r²SCAN predicts that cubic Ca₆NbO₈ [Fm3̄m, #225] has a magnetic moment of 0.00 μB per formula unit. LDA predicts that tetragonal BiNiPd₆ [P4/mmm, #123] (remark: another spin order may be lower) has a magnetic moment of 0.90 μB per formula unit. r²SCAN predicts that Ba2SrTeO6 [I4/m] has a magnetic moment of 0.00 μB per formula unit. HSE06 predicts that triclinic Ba₁₇Cr₁₂MnS₃₆ [P1, #1] (remark: the magnetic order is undecided) has a magnetic moment of 1.00 μB per formula unit.